Computed values

According to r²SCAN, the Y-Co-Ru compound Y2CoRu (Fm-3m) has a unit cell volume of 315.0 Å³, a number of atoms in the cell of 16 and a volume per atom of 19.69 Å³.